Simulation summary

According to MACE-MPA-0 (machine-learned potential), Mn3ZnC (manganese zinc carbide) [Pm-3m] ((110) biaxial strain, ε_∥ = +2.4%, ε_⊥ = 0) (remark: without LO-TO splitting) has a highest zone-center phonon of 564 cm⁻¹.